{"compound": "orthorhombic hafnium titanium oxide Hf3TiO8", "space_group": "Amm2", "method": "PET-OMat-S (machine-learned potential)", "unit cell volume [Å³]": 264.5, "number of atoms in the cell": 24}